Compound  Space group  Functional  Spin polarization at the Fermi level [%]
SrLa5Mg6  Immm  DFT-r2SCAN  -4